DFT results

Within r²SCAN, CuFeCr4S8 (F-43m) is found to have a total magnetic moment of 7.0 μB per formula unit.